{"compound": "Ba2Tb2Cu2Ti2O11", "space_group": "P4/mmm", "method": "r²SCAN", "average electron effective mass [m₀]": 1.00}
{"compound": "Hg(AsF6)Cl", "space_group": "C2", "method": "r²SCAN", "average electron effective mass [m₀]": 0.49}